First-principles data

Ca1 Zn5 in P6/mmm, #191 by DFT (PBEsol) => volume of the conventional unit cell (6 atoms) 100.9 Å³
C1 Hf1 Sb1 Ti1 in P63mc, #186 by PET-OMat-S (machine-learned potential) => cell volume V (Z = 2) 130.6 Å³
Cu5 Pt5 Y2 in Pmmm, #47 by r2SCAN meta-GGA => unit cell volume 195.0 Å³, number of formula units Z 1, volume per atom 16.25 Å³
P3 Pd2 Pt2 Sr2 in I-4m2, #119 by DFT (PBEsol) => unit cell volume (Z = 2) 331.8 Å³
SiC (carborundum) in Ama2, #40 by DFT-LDA => volume of the conventional unit cell 172.6 Å³, number of formula units Z 8
C1 Ca1 P1 Ru2 in Cmcm, #63 by DFT (PBEsol) => cell volume 287.4 Å³, number of atoms in the cell 20
D022 niobium trialuminide by r2SCAN meta-GGA => unit cell volume 125.7 Å³, number of formula units Z 2
Mg4ZnCdSe6 in C2 by DFT (PBEsol) => unit cell volume (24 atoms) 488.2 Å³, volume per atom 20.34 Å³